Calculated properties

Formula  Symmetry  Case  Theory  Remark  Result
Ca2C  P4/mmm  -  a learned potential, harmonic, on a structure that the potential relaxed and DFT didn't  -  upper-to-lower edge frequency ratio of the lowest phonon band gap (machine-learning potential, 1 if no gap) 1.15; zero-point energy from a machine-learned potential 49.9 meV atom⁻¹; vibrational entropy at 298 K by a learned potential 90.6 J/(mol K)
VNi5  F-43m, #216  at the lattice parameters of ZrNi5  PBEsol+DMFT  -  Sommerfeld coefficient 23.718 mJ/(mol K²)
Ca5Ir19P12  P-62m, #189  -  r2SCAN  -  energy above hull (E_hull) 0.0 meV atom⁻¹; E_coh per atom 5.98 eV atom⁻¹; density of states at the Fermi level 0.34 per eV per atom; bare Sommerfeld coefficient 29.2 mJ/(mol K²); volumetric mass density 12.88 g cm⁻³; formation energy with SOC -0.773 eV atom⁻¹
Pr2Sm3NpN6  C2/m, #12  -  r2SCAN  -  energy above hull (E_hull) 0.0 meV atom⁻¹; density of states at the Fermi level 0.19 per eV per atom; bare Sommerfeld coefficient 5.3 mJ/(mol K²); volumetric mass density 8.90 g cm⁻³; total magnetic moment without the 4f contribution 0.00 μB per formula unit; formation energy with SOC -1.646 eV atom⁻¹
Cs2PaNpS4  P2/m, #10  -  r2SCAN+rVV10  -  energy above hull (E_hull) 16 meV atom⁻¹; E_coh per atom 5.03 eV atom⁻¹; density of states at the Fermi level 0.37 per eV per atom; bare Sommerfeld coefficient 7.04 mJ/(mol K²); volumetric mass density 6.09 g cm⁻³; formation energy with SOC -1.798 eV atom⁻¹
FeGe2  I4/mcm  -  PBEsol+DMFT  -  Sommerfeld coefficient 32.76 mJ/(mol K²)
NH4VO(PO4)·H2O  P21, #4  -  r2SCAN+U+rVV10  -  vibrational contribution to the entropy at 100 K 45 J/(mol K); vibrational contribution to the entropy at 200 K 120 J/(mol K); vibrational contribution to the entropy at 298 K 186 J/(mol K); vibrational contribution to the entropy at 600 K 344 J/(mol K); vibrational contribution to the entropy at 1000 K 488 J/(mol K)
Sr2Cu3Au  Fmmm, #69  -  r2SCAN  -  energy above hull (E_hull) 55 meV atom⁻¹; E_coh per atom 3.38 eV atom⁻¹; density of states at the Fermi level 0.33 per eV per atom; bare Sommerfeld coefficient 4.74 mJ/(mol K²); volumetric mass density 6.80 g cm⁻³; formation energy with SOC -0.262 eV atom⁻¹
TiFe2Co3  Cmmm  -  r2SCAN  -  energy above hull (E_hull) 19 meV atom⁻¹; E_coh per atom 4.96 eV atom⁻¹; density of states at the Fermi level 0.33 per eV per atom; bare Sommerfeld coefficient 4.62 mJ/(mol K²); volumetric mass density 7.71 g cm⁻³
Au4SnSb2  C2/c  -  r2SCAN  -  energy above hull (E_hull) 56 meV atom⁻¹; E_coh per atom 3.16 eV atom⁻¹; density of states at the Fermi level 0.32 per eV per atom; bare Sommerfeld coefficient 5.25 mJ/(mol K²); volumetric mass density 12.29 g cm⁻³; formation energy with SOC -0.005 eV atom⁻¹
Sr3Mg2Ag7  R-3m, #166  -  r2SCAN  -  energy above hull (E_hull) 48 meV atom⁻¹; E_coh per atom 2.62 eV atom⁻¹; density of states at the Fermi level 0.50 per eV per atom; bare Sommerfeld coefficient 14.0 mJ/(mol K²); volumetric mass density 6.31 g cm⁻³
OsFeP2  P21/m, #11  -  PBEsol+DMFT  -  Sommerfeld coefficient 3.436 mJ/(mol K²)
La2Cu2Al3  C2/m, #12  -  r2SCAN  -  energy above hull (E_hull) 33 meV atom⁻¹; E_coh per atom 4.19 eV atom⁻¹; density of states at the Fermi level 0.53 per eV per atom; bare Sommerfeld coefficient 8.82 mJ/(mol K²); volumetric mass density 5.56 g cm⁻³
CaMgAuGa  C2/m, #12  -  r2SCAN  -  energy above hull (E_hull) 54 meV atom⁻¹; E_coh per atom 3.10 eV atom⁻¹; density of states at the Fermi level 0.38 per eV per atom; bare Sommerfeld coefficient 3.60 mJ/(mol K²); volumetric mass density 6.34 g cm⁻³; formation energy with SOC -0.607 eV atom⁻¹
RhPd14Sb  Amm2, #38  -  r2SCAN  -  energy above hull (E_hull) 40 meV atom⁻¹; E_coh per atom 4.17 eV atom⁻¹; density of states at the Fermi level 1.20 per eV per atom; bare Sommerfeld coefficient 45.1 mJ/(mol K²); volumetric mass density 11.72 g cm⁻³; formation energy with SOC -0.079 eV atom⁻¹
FeSb(P2O7)2  Pna21, #33  -  harmonic phonons (r2SCAN+U, with PBEsol+U's Born charges)  -  vibrational entropy at 298 K (r2SCAN+U) 308 J/(mol K); phonon heat capacity at 298 K in the harmonic approximation (r2SCAN+U) 314 J/(mol K); wavenumber of the softest cell-doubling mode from r²SCAN+U (negative when imaginary) 37 cm^-1; high-to-low edge ratio of the lowest vibrational band gap in r2SCAN with a Hubbard U correction (1 if no gap exists) 1.03; highest Γ-point phonon frequency without LO-TO splitting (r2SCAN+U) 1299 cm^-1; largest imaginary phonon frequency (r2SCAN+U, reported as negative, 0 if none) 0 cm^-1
BaMg2Si2O7  Cmcm  -  r2SCAN, harmonic, at constant volume  -  constant-volume heat capacity at 298 K (r2SCAN, harmonic approximation) 204 J/(mol K)
CaAu5Zn  I-4m2  -  r2SCAN  -  energy above hull (E_hull) 0.0 meV atom⁻¹; E_coh per atom 3.41 eV atom⁻¹; density of states at the Fermi level 0.30 per eV per atom; bare Sommerfeld coefficient 4.90 mJ/(mol K²); volumetric mass density 13.68 g cm⁻³; formation energy with SOC -0.460 eV atom⁻¹
Sr29La2O32  Cmmm  -  r2SCAN, harmonic, at constant volume  -  constant-volume heat capacity at 298 K (r2SCAN, harmonic approximation) 1405 J/(mol K)
ScCoCu  Imma, #74  -  r2SCAN  -  energy above hull (E_hull) 43 meV atom⁻¹; E_coh per atom 4.43 eV atom⁻¹; density of states at the Fermi level 0.48 per eV per atom; bare Sommerfeld coefficient 3.42 mJ/(mol K²); volumetric mass density 6.53 g cm⁻³
SrRuTeO6  P312, #149  -  r2SCAN  -  vibrational contribution to the entropy at 50 K 15.3 J/(mol K); vibrational contribution to the entropy at 100 K 49.5 J/(mol K); vibrational contribution to the entropy at 200 K 120.6 J/(mol K); vibrational contribution to the entropy at 298 K 180.9 J/(mol K); vibrational contribution to the entropy at 600 K 315.0 J/(mol K); vibrational contribution to the entropy at 1000 K 424.8 J/(mol K)
amorphous C50H50 at 1.605 g/cm³  -  -  r2SCAN+rVV10  a learned potential made the glass  S_vib at room temperature 0.692 k_B per atom; zero-point vibrational energy (ZPVE) 237 meV atom⁻¹
NbV2Pt  Ama2, #40  -  r2SCAN  -  energy above hull (E_hull) 25 meV atom⁻¹; E_coh per atom 5.82 eV atom⁻¹; density of states at the Fermi level 0.97 per eV per atom; bare Sommerfeld coefficient 9.20 mJ/(mol K²); volumetric mass density 10.71 g cm⁻³; formation energy with SOC -0.464 eV atom⁻¹
BaCu2SiSeS3  P1, #1  -  r2SCAN  -  vibrational contribution to the entropy at 50 K 44.0 J/(mol K); vibrational contribution to the entropy at 100 K 108.0 J/(mol K); vibrational contribution to the entropy at 200 K 206.4 J/(mol K); vibrational contribution to the entropy at 298 K 275.2 J/(mol K); vibrational contribution to the entropy at 600 K 406.4 J/(mol K); vibrational contribution to the entropy at 1000 K 506.4 J/(mol K)
amorphous Si62N38 at 2.305 g/cm³  -  -  r2SCAN+rVV10  a learned potential made the glass  S_vib at room temperature 1.67 k_B per atom; zero-point vibrational energy (ZPVE) 88.7 meV atom⁻¹
Ni-substituted CuAl (2 of 10 Cu sites)  -  -  r2SCAN  -  ΔV/V on formation from the elements -0.989 %; formation energy (E_form) -0.328 eV/atom; signed distance to the convex hull of competing phases (negative if stable) 0.0101 eV/atom
MnSc2SnO6  R3, #146  -  r2SCAN+U  -  vibrational contribution to the entropy at 50 K 7 J/(mol K); vibrational contribution to the entropy at 100 K 36 J/(mol K); vibrational contribution to the entropy at 200 K 112 J/(mol K); vibrational contribution to the entropy at 298 K 181 J/(mol K); vibrational contribution to the entropy at 600 K 333 J/(mol K); vibrational contribution to the entropy at 1000 K 455 J/(mol K)
Fe3Ge2  R-3m  -  r2SCAN  -  energy above hull (E_hull) 24 meV atom⁻¹; E_coh per atom 4.39 eV atom⁻¹; density of states at the Fermi level 0.51 per eV per atom; bare Sommerfeld coefficient 6.00 mJ/(mol K²); volumetric mass density 7.53 g cm⁻³
PtPd  P-6m2, #187  -  PET-OMAD-S (machine-learned potential)  -  frequency of the lowest Γ-point optical mode (negative values denote imaginary frequencies) 59.63 cm^-1; direction-averaged CLTE at room temperature 11.81 ppm/°C; linear thermal expansion coefficient perpendicular to the c axis at room temperature 15.69 ppm/°C; linear thermal expansion coefficient parallel to the c axis at room temperature 4.061 ppm/°C; macroscopic Grüneisen parameter at room temperature 3.083; C_p at room temperature 49.68 J/(mol K)
Cs2KFeF6  Fm-3m, #225  -  r2SCAN+U  -  C_V,m at 50 K 83 J/(mol K); C_V,m at 100 K 145 J/(mol K); C_V,m at 200 K 203 J/(mol K); C_V,m at 298 K 225 J/(mol K); C_V,m at 600 K 243 J/(mol K); C_V,m at 1000 K 247 J/(mol K)
Cs5Nb2S4Br9  Immm, #71  -  r2SCAN+rVV10  -  C_V,m at 50 K 250 J/(mol K); C_V,m at 100 K 370 J/(mol K); C_V,m at 200 K 448 J/(mol K); C_V,m at 298 K 472 J/(mol K); C_V,m at 600 K 492 J/(mol K); C_V,m at 1000 K 496 J/(mol K)
Ir4PdPt3  I4/mmm, #139  -  PBEsol+DMFT  -  Sommerfeld coefficient 24.224 mJ/(mol K²)